TcTa3ThY11O28 (P2, No. 3) / HSE06 / calculated energy gap: 3.7 eV
MnBeRbS3 (Cmcm, No. 63) / r²SCAN / calculated energy gap: 0.4 eV
Nb4PTe4 (Pbam, No. 55) / r2SCAN+rVV10 / calculated energy gap: 0.0 eV
Y3Sb2Te, (10-10) film, about 11 Å thick ({211} on the underlying cubic axes), with Sc for the outermost Y / vdW-DF-cx / calculated energy gap: 0.0 eV
ScNaS2 (R-3m, No. 166), uniaxial [11-20] strain of +3%, laterally clamped / GW (G0W0@HSE06) / calculated energy gap: 3.7 eV
Sn2Au4SbBi (I4/mmm, No. 139) / rMS-RPBEl / calculated energy gap: 0.0 eV
LiSc2Mg5 (I4/mmm) / r²SCAN / calculated energy gap: 0.0 eV
AuLaS (R-3m, No. 166) / HSE06 / calculated energy gap: 0.0 eV
Mn2CSb (P63/mmc, No. 194) / PBEsol / calculated energy gap: 0.0 eV
La3Ca3Ge4 (Amm2, No. 38) / r²SCAN / calculated energy gap: 0.0 eV
MnCeCsTe3 (Cmcm, No. 63) / HSE06 / calculated energy gap: 2.4 eV
Ce2OSe2 (Ibam, No. 72) / HSE06 / calculated energy gap: 1.0 eV